crystal & space group & case & theory & remark & result \\
\hline
RbCuTe & P$\bar{6}$m2 & - & r2SCAN+rVV10 & - & V/N 30.2 Å^3/atom \\
Ca$_{2}$LaZn$_{2}$In$_{2}$ & R$\bar{3}$m & - & r²SCAN & - & shear modulus μ 29.9 GPa; Young's modulus 70.5 GPa; Poisson coefficient 0.18; calculated density 5.00 g/cm³; bulk modulus B 32.1 GPa; universal anisotropy 1.1 \\
Cu$_{6}$InGe & Pmm2 & - & r²SCAN & - & partial DOS of Cu 3d states at E$_{F}$ per eV and Cu atom 0.10; partial DOS of In 5s states at E$_{F}$ per eV and In atom 0.095; partial DOS of In 5p states at E$_{F}$ per eV and In atom 0.46; partial DOS of Ge 4s states at E$_{F}$ per eV and Ge atom 0.084; partial DOS of Ge 4p states at E$_{F}$ per eV and Ge atom 0.44 \\
Tm$_{5}$Ni$_{2}$In$_{4}$ & Pbam & - & r²SCAN & - & (ρλ)_max (worst transport axis) 48.1 ×10⁻¹⁶ Ω m² \\
wolframite indium orthoniobate & - & - & PBEsol & - & wavenumber of the lowest-lying optical phonon at the Brillouin zone centre (negative if imaginary) 115.1 cm^-1 \\
Pb$_{3}$SnSe$_{4}$ & I4/mmm & - & HSE06 & doubtful: it includes the strain energy of another functional's geometry & ΔH$_{f}$ -0.55 eV per atom \\
YAg2Al3 & P6/mmm & - & r²SCAN & - & density of states within about 0.2 eV of the Fermi energy 0.237 states/eV per atom \\
MgCdSe2 & P21/m & - & r²SCAN & - & V/N 24.7 Å^3/atom \\
Be$_{4}$Te$_{3}$Se & P$\bar{4}$m2 & substitutional N on the Te site (N$_{\mathrm{Te}}$), crystallographic site 2f, (x, y, z) = (0.5, 0.5, 0.26) & r2SCAN with HSE06 band edges & - & ε(1-/0) − E$_{v}$ 0.10 eV; E$_{c}$ − ε(1-/0) 2.53 eV \\
Xe & Im-3m & - & LDA & - & total energy with respect to the face-centered cubic phase 12.05 meV/atom \\
barium copper tin sulfide & C2 & - & r2SCAN + SOC & - & spin splitting ΔE$_{VB}$ 0.00 meV; valence-band spin-splitting strength α$_{v}$ 0.07 eV Å; conduction-band spin splitting 0.00 meV \\
Ti$_{3}$VIn$_{2}$N$_{2}$ & P3m1 & - & r²SCAN & - & calculated density 6.69 g/cm³ \\